{"compound": "Ba2Au3Zn4Ge", "space_group": "P-4m2", "method": "r2SCAN", "nearest neighbours (Au–Zn) [Å]": 2.65, "nearest neighbours (Zn–Ge) [Å]": 2.66, "nearest neighbours (Ba–Au) [Å]": 3.46}
{"compound": "cubic HfFeRuAl", "space_group": "F-43m, #216", "method": "r2SCAN", "mean Bader basin volume (Hf) [Å³]": 12.6, "mean Bader basin volume (Fe) [Å³]": 15.5, "mean Bader basin volume (Ru) [Å³]": 22.9, "mean Bader basin volume (Al) [Å³]": 7.9}
{"compound": "monoclinic Ca2AuZn3", "space_group": "Cm, #8", "method": "r2SCAN", "elastic constant (C46) [GPa]": 8.6}
{"compound": "orthorhombic BaBiO(BO3)", "space_group": "Pnma, #62", "method": "GW (G0W0@r2SCAN)", "calculated least direct gap [eV]": 5.75, "quasiparticle weight at valence top": 0.76, "quasiparticle weight at conduction bottom": 0.83, "calculated band gap with spin-orbit coupling [eV]": 5.49, "calculated least direct gap with spin-orbit coupling [eV]": 5.54}